DFT results

crystal  symmetry  system  theory  remark  ω_max(Γ) [cm-1]
In3Ga3SSe5  Cm  +1.5% (001) biaxial strain, out-of-plane dimension fixed  r2SCAN+D3(BJ)  without LO-TO splitting  317